Formula; Space group; System; Theory; Remark; Result; experiment
SrMg2N2; P-3m1; interstitial Mg; r²SCAN with HSE06 band edges; further charges may be stable; "double donor level (+1/+2) above E_v 2.86 eV; double donor level (+1/+2) below E_c 0.05 eV; donor level (0/+1) above E_v 2.90 eV; donor level (0/+1) below E_c 0.01 eV"; -
w-AlN; -; (Be_Al–V_Al) defect complex; HSE06; "Be_Al–v_Al(-4) may not be converged; Be_Al–v_Al can rearrange into a lower defect"; "transition level (−4/−3) above E_v 3.77 eV; transition level (−4/−3) below E_c 1.83 eV"; -
Ba2NdSbO6; R-3; W on Sb's site; r²SCAN with HSE06 band edges; "further charges may be stable; 4f levels left out"; "acceptor level (−1/0) above E_v 4.60 eV; acceptor level (−1/0) below E_c 1.13 eV"; -
chalcopyrite AgInTe2; -; Ag_In defect; r²SCAN+rVV10 with HSE06 band edges; -; "acceptor level (−1/0) above E_v 0.12 eV; acceptor level (−1/0) below E_c 0.87 eV; double acceptor level (−2/−1) above E_v 0.44 eV; double acceptor level (−2/−1) below E_c 0.55 eV"; -
chalcopyrite MgSnAs2; I-42d; interstitial H; r²SCAN+rVV10 with HSE06 band edges; -; "transition level (−1/+1) above E_v 1.04 eV; transition level (−1/+1) below E_c 0.26 eV"; -
O3PbZr; Pbam; F_O defect, Wyckoff position 4g (0.2, 0.9, 0); HSE06; further charges may be stable; "transition level (−1/+1) above E_v 3.63 eV; transition level (−1/+1) below E_c 0.26 eV"; -
In6S7; P21/m; Br_S defect, Wyckoff 2e, x = 0.56, y = 0.25, z = 0.59; HSE06; -; "donor level (0/+1) above E_v 0.81 eV; donor level (0/+1) below E_c 0.00 eV"; -
Ag2CdS3SeSn; Cm; F_S defect, Wyckoff position 2a (0.86, 0, 0.72); HSE06; -; "donor level (0/+1) above E_v 1.11 eV; donor level (0/+1) below E_c 0.02 eV"; -
amorphous O66.67Zr33.33; -; Ag_i defect, site-averaged; HSE06; "this method failed its lab check; a learned potential made the glass"; "acceptor level (−1/0) above E_v 4.03 eV; acceptor level (−1/0) below E_c 1.18 eV; transition level (−1/+1) above E_v 4.17 eV; transition level (−1/+1) below E_c 1.04 eV"; -
ordered SnTe0.5S1.5; C2/m; V_S defect, 8j site at (0.22, 0.25, 0.67); r²SCAN+rVV10 with HSE06 band edges; further charges may be stable; "double donor level (+1/+2) above E_v 0.68 eV; double donor level (+1/+2) below E_c 0.37 eV; donor level (0/+1) above E_v 0.83 eV; donor level (0/+1) below E_c 0.23 eV"; -
CdCu2GeS2Te2; C2; Ni_Cu defect; HSE06; -; "donor level (0/+1) above E_v 0.32 eV; donor level (0/+1) below E_c 0.73 eV"; -
As2O9Zn4; P21/c; Cl_O defect, Wyckoff 4e, x = 0.49, y = 0.17, z = 0.01; HSE06; further charges may be stable; "transition level (−1/+1) above E_v 3.67 eV; transition level (−1/+1) below E_c 0.13 eV"; -
ferroelectric LiNbO3; R3c; Sn_Nb defect; HSE06; further charges may be stable; "transition level (−1/+3) above E_v 1.17 eV; transition level (−1/+3) below E_c 3.96 eV"; -
wurtzite GaN; P63mc; (Fe_Ga–V_N) defect complex; HSE06; -; "triple donor level (+2/+3) above E_v 0.15 eV; triple donor level (+2/+3) below E_c 3.05 eV; double donor level (+1/+2) above E_v 0.71 eV; double donor level (+1/+2) below E_c 2.49 eV; donor level (0/+1) above E_v 1.54 eV; donor level (0/+1) below E_c 1.65 eV"; -
MgAl2SiN4; I-42m; Ti on Al's site; HSE06; further charges may be stable; "donor level (0/+1) above E_v 3.40 eV; donor level (0/+1) below E_c 1.08 eV"; -
fergusonite LuNbO4; C2/c; Nb_i defect; DD-RSH-CAM; -; "double donor level (+1/+2) above E_v 3.65 eV; double donor level (+1/+2) below E_c 2.64 eV; donor level (0/+1) above E_v 4.58 eV; donor level (0/+1) below E_c 1.72 eV; acceptor level (−1/0) above E_v 4.97 eV; acceptor level (−1/0) below E_c 1.32 eV"; -
celestine (SrSO4); Pnma; N on O's site, site 8d at 0.08 0.02 0.81; r²SCAN with HSE06 band edges; -; "double donor level (+1/+2) above E_v 1.35 eV; double donor level (+1/+2) below E_c 6.74 eV; donor level (0/+1) above E_v 1.59 eV; donor level (0/+1) below E_c 6.50 eV; acceptor level (−1/0) above E_v 2.72 eV; acceptor level (−1/0) below E_c 5.37 eV"; -
clinobarylite (BaBe2O7Si2); -; V_Si defect; HSE06; further charges may be stable; "transition level (0/+2) above E_v 1.92 eV; transition level (0/+2) below E_c 5.72 eV; transition level (−2/0) above E_v 3.18 eV; transition level (−2/0) below E_c 4.46 eV; transition level (−4/−2) above E_v 4.26 eV; transition level (−4/−2) below E_c 3.38 eV"; -
diamond cubic Si; -; (P_Si–Zn_Si) defect complex; r2SCAN; -; acceptor level (−1/0) above E_v 0.17 eV; -
Li8N2Te; I41md; Te on N's site; r²SCAN with HSE06 band edges; further charges may be stable; "donor level (0/+1) above E_v 3.36 eV; donor level (0/+1) below E_c 0.03 eV"; -
lonsdaleite Ge; -; P_Ge defect; r²SCAN with HSE06 band edges; further charges may be stable; "donor level (0/+1) above E_v 0.38 eV; donor level (0/+1) below E_c 0.01 eV"; Ge (diamond, Fd-3m): defect level below the conduction band 0.012 eV (for P, donor), defect level below the conduction band 0.013 eV (for P, shallow donor)
HfZrO4; Pc; vacancy of Hf next to a vacancy of O, an ordered alloy; HSE06; v_Hf–v_O(-4) may not be converged; "transition level (−4/−3) above E_v 5.31 eV; transition level (−4/−3) below E_c 0.27 eV"; -
Zn4(P2S6)3; C2/m; Br on S's site, site 8j at 0.08 0.35 0.34; DD-RSH-CAM; -; "donor level (0/+1) above E_v 2.05 eV; donor level (0/+1) below E_c 1.47 eV; acceptor level (−1/0) above E_v 2.13 eV; acceptor level (−1/0) below E_c 1.39 eV"; -
zinc-blende AlAs; -; (O_As–Te_As) defect complex; HSE06; the host may rearrange around O_As–Te_As(0); "transition level (0/+2) above E_v 0.90 eV; transition level (0/+2) below E_c 1.19 eV"; -
Cu2GaInSe2Te2; C2; Mg_Ga defect; HSE06; -; "acceptor level (−1/0) above E_v 0.03 eV; acceptor level (−1/0) below E_c 0.94 eV"; -
BaO3Si; R-3m; V_O defect, Wyckoff position 18h (0.14, 0.86, 0.56); HSE06; further charges may be stable; "transition level (0/+2) above E_v 3.73 eV; transition level (0/+2) below E_c 1.58 eV"; -
Ca2PtSnO6; P21/c; Pt on Sn's site; HSE06; -; "acceptor level (−1/0) above E_v 2.41 eV; acceptor level (−1/0) below E_c 0.35 eV"; -
amorphous Si2N2O; -; interstitial Au, mean over sites; r2SCAN; "the same calculation in HSE06 failed its lab check in oxides; a learned potential made the glass"; "double donor level (+1/+2) above E_v -0.63 eV; donor level (0/+1) above E_v 1.67 eV; acceptor level (−1/0) above E_v 1.50 eV; transition level (−1/+1) above E_v 1.58 eV"; -
BeCdS2; Pna21; Li_Cd defect; r²SCAN with HSE06 band edges; further charges may be stable; "acceptor level (−1/0) above E_v 0.45 eV; acceptor level (−1/0) below E_c 3.14 eV"; -
AsNbO5; P4/n; Ti_Nb defect; r²SCAN with HSE06 band edges; further charges may be stable; "transition level (0/+2) above E_v 1.24 eV; transition level (0/+2) below E_c 3.60 eV"; -
hexagonal La2O3; -; (Y_La–Y_La) defect complex; r2SCAN; -; "donor level (0/+1) above E_v -0.06 eV; acceptor level (−1/0) above E_v 4.36 eV"; -
Cu2MgSiSe2S2; Fmm2; Se vacancy; r²SCAN with HSE06 band edges; -; "transition level (0/+2) above E_v 0.38 eV; transition level (0/+2) below E_c 2.03 eV"; -